Computed values

Compound; Space group; Method; Direct absorption onset at α = 10 μm⁻¹ [eV]; Coefficient of direct absorption for 589 nm light [per μm]; Ideal PCE at 0.5 μm absorber thickness (direct transitions only) [%]
cubic K6SrBr8; Fm-3m, cubic; r²SCAN+rVV10 shifted to the HSE06 gap; 6.50; 0.00; 0.0
Mg3MnSe4; P-43m; r²SCAN+rVV10 shifted to the HSE06 gap; 3.99; 0.00; 1.8